Formula	Symmetry	Method	Lattice strain on going from bulk to free-standing monolayer [%]	Center-to-center distance between adjacent layers in the bulk [Å]	Shortest interatomic distance between layers [Å]
CoPd2Te6	C2/m, monoclinic	r²SCAN+rVV10	-4.1	5.25	3.37